Calculated properties

HISS predicts that CaZr$_{2}$Pt$_{2}$ [I4/mmm] has a unit-cell volume (10 atoms) of 229.2 Å³.